First-principles data

GGA-PBEsol predicts that cubic strontium chloride has a volume of the conventional unit cell (12 atoms) of 330.5 Å³.
r²SCAN predicts that Zr3InN (Pm-3m) has a conventional cell volume of 91.60 Å³ and a number of formula units Z of 1.
r²SCAN gives Re2OsRh2Al4 (I4/mmm) a unit cell volume of 245.2 Å³, a number of formula units Z of 2 and a volume per atom of 13.62 Å³.
r²SCAN gives In$_{2}$Li$_{2}$GeSe$_{6}$ (Cc, monoclinic) a cell volume V of 1167 Å³ and a number of atoms in the cell of 44.
PBE0 gives elpasolite-type InAgCs$_{2}$F$_{6}$ a volume of the unit cell of 765.6 Å³ and a number of atoms in the cell of 40.
GGA-PBEsol predicts that Al$_{2}$B$_{2}$N$_{3}$As (Amm2, orthorhombic) has a unit cell volume of 195.3 Å³ and a number of atoms in the cell of 16.
SevenNet-0 (machine-learned potential) gives AgLuF$_{4}$ (R-3m, rhombohedral) a volume of the conventional unit cell (hexagonal axes) of 265.0 Å³, a number of formula units Z of 3 and a volume per atom of 14.72 Å³.
RPBE gives CuCdO$_{2}$ (P-4m2, tetragonal) a volume of the conventional unit cell of 51.83 Å³ and a number of formula units Z of 1.